Simulation summary

r²SCAN+rVV10 gives As1 Cd2 P3 Sn2 [C2] (temp. 600 K) a median free path (heat carriers) of 140 nm, a median speed (heat carriers) of 2.4 km/s and a median lifetime (heat carriers) of 49 ps. DFT (r2SCAN) gives YBi2O4Br [P4/mmm] (at 600 K) a median free path (heat carriers) of 15 nm, a median speed (heat carriers) of 2.2 km/s and a median lifetime (heat carriers) of 6.8 ps.